compound; symmetry; functional; result
hexagonal SrAgZn; P6̄2m; r2SCAN meta-GGA; unit-cell volume (9 atoms) 222.1 Å³
tetragonal NiSi; P4/nmm; HSE06 hybrid DFT; "conventional cell volume 45.36 Å³; number of formula units Z 2"
monoclinic Mg₂Zn₃CdO₆; Cm; DFT (PBEsol); volume of the unit cell (Z = 2) 300.6 Å³
orthorhombic TiZrNi₂; Amm2; SevenNet-l3i5 (machine-learned potential); "conventional cell volume 122.8 Å³; number of formula units Z 2; volume per atom 15.35 Å³"
high quartz (SiO₂); -; r2SCAN+D4; "volume of the unit cell 122.7 Å³; number of formula units Z 3"
Ta; Fd-3m; MACE-MPA-0 (machine-learned potential); "cell volume 453.7 Å³; number of atoms in the cell 24; volume per atom 18.90 Å³"
β-CrAsO₄; -; HSE06 hybrid DFT; "volume of the conventional unit cell 270.5 Å³; number of atoms in the cell 24; volume per atom 11.27 Å³"
CuZn2AlS4; Pnma; B3LYP; "unit cell volume 656.6 Å³; number of formula units Z 4"